We ran r2SCAN+rVV10 on C3H8N2S2 in P21/c and found that its hole effective mass along b is 9.7 m_0 and its a-axis hole mass m_h,a is 15 m_0.

We ran r2SCAN+rVV10 on Pd1 Rb2 Sb2 in Cmcm and found that its c-axis hole effective mass is 0.84 m_0, its a-axis hole mass m_h,a is 1.5 m_0 and its hole effective mass along b is 4.7 m_0.

When Mg1 Na1 Sb1 in P4/nmm is calculated with r2SCAN+rVV10, the m_h (∥ ab) is 0.35 m_0 and the c-axis hole effective mass is 1.7 m_0.

When Ba1 Mo4 O12 Sr3 in P4/nmm is calculated with r2SCAN+U, the m_h (∥ ab) is 1.0 m_0.